Calculated properties

With r2SCAN, we obtain for Rh<sub>4</sub>Ir<sub>5</sub> (I4/mmm) a real permittivity ε′ at 633 nm of -30 and an imaginary permittivity ε″ at 633 nm of 40. With r2SCAN, we obtain for SrRh<sub>4</sub>Si<sub>3</sub> (P4/mmm) a real permittivity ε′ at 633 nm of -0.41 and an imaginary permittivity ε″ at 633 nm of 20. With r2SCAN, we obtain for MgPd<sub>3</sub>B (P4/mbm) a real permittivity ε′ at 633 nm of -6.0 and an imaginary permittivity ε″ at 633 nm of 21. With r2SCAN, we obtain for CaAgSi<sub>2</sub> (Cmcm) a real permittivity ε′ at 633 nm of 1.9 and an imaginary permittivity ε″ at 633 nm of 13. With r2SCAN, we obtain for Zr2AgAl2 (P4/mbm) a real permittivity ε′ at 633 nm of 2.7 and an imaginary permittivity ε″ at 633 nm of 24. With r2SCAN, we obtain for NiInSn<sub>3</sub> (C2/m) a real permittivity ε′ at 633 nm of -20 and an imaginary permittivity ε″ at 633 nm of 36. Calculations on Ca<sub>2</sub>InGe (Amm2) with r2SCAN yield a real permittivity ε′ at 633 nm of 7.4 and an imaginary permittivity ε″ at 633 nm of 22. With r2SCAN, we obtain for SC16 gallium arsenide a real permittivity ε′ at 633 nm of 23 and an imaginary permittivity ε″ at 633 nm of 7.0. With r2SCAN, we obtain for YMg<sub>4</sub>Ni (Pmma) a real permittivity ε′ at 633 nm of -11 and an imaginary permittivity ε″ at 633 nm of 21. With r2SCAN+rVV10, we obtain for Th<sub>4</sub>GeAsS<sub>2</sub> (P2/m) a real permittivity ε′ at 633 nm of 0.09 and an imaginary permittivity ε″ at 633 nm of 7.2. With r2SCAN, we obtain for ScNi<sub>2</sub>Pt (P4/mmm) a real permittivity ε′ at 633 nm of 6.1 and an imaginary permittivity ε″ at 633 nm of 43. With r2SCAN+rVV10, we obtain for Y<sub>4</sub>SbPSe<sub>2</sub> (P2/m) a real permittivity ε′ at 633 nm of 4.7 and an imaginary permittivity ε″ at 633 nm of 3.8. With r2SCAN, we obtain for Sr<sub>2</sub>PdAuIn<sub>4</sub> (Amm2) a real permittivity ε′ at 633 nm of -0.07 and an imaginary permittivity ε″ at 633 nm of 17. Calculations on ScHfRh2 (P4/mmm) with r2SCAN yield a real permittivity ε′ at 633 nm of -3.1 and an imaginary permittivity ε″ at 633 nm of 10. With r2SCAN, we obtain for ScIrGa<sub>5</sub> (P4/mmm) a real permittivity ε′ at 633 nm of 0.63 and an imaginary permittivity ε″ at 633 nm of 21. With r2SCAN, we obtain for ScPdZn (P-62m) a real permittivity ε′ at 633 nm of -8.1 and an imaginary permittivity ε″ at 633 nm of 18. Calculations on ScZr<sub>2</sub>Ir<sub>3</sub> (P4/mmm) with r2SCAN yield a real permittivity ε′ at 633 nm of -4.2 and an imaginary permittivity ε″ at 633 nm of 14. With r2SCAN, we obtain for HfCoAl (P-62m) a real permittivity ε′ at 633 nm of 11 and an imaginary permittivity ε″ at 633 nm of 29. Calculations on La<sub>3</sub>Pt<sub>4</sub>Cu<sub>2</sub> (C2/m) with r2SCAN yield a real permittivity ε′ at 633 nm of 10 and an imaginary permittivity ε″ at 633 nm of 18. With r2SCAN, we obtain for Ba2GaSn3 (Cm) a real permittivity ε′ at 633 nm of 9.3 and an imaginary permittivity ε″ at 633 nm of 16. Calculations on LaNiZnGa<sub>2</sub> (Imm2) with r2SCAN yield a real permittivity ε′ at 633 nm of -3.8 and an imaginary permittivity ε″ at 633 nm of 16. Calculations on Nb<sub>3</sub>Te (Pm-3n) with r2SCAN yield a real permittivity ε′ at 633 nm of 7.8 and an imaginary permittivity ε″ at 633 nm of 43. With r2SCAN, we obtain for Ta4Ni2C (Fd-3m) a real permittivity ε′ at 633 nm of 7.4 and an imaginary permittivity ε″ at 633 nm of 24. With r2SCAN, we obtain for Y<sub>2</sub>ScPtGa<sub>3</sub>Ge<sub>2</sub> (Amm2) a real permittivity ε′ at 633 nm of 6.8 and an imaginary permittivity ε″ at 633 nm of 22.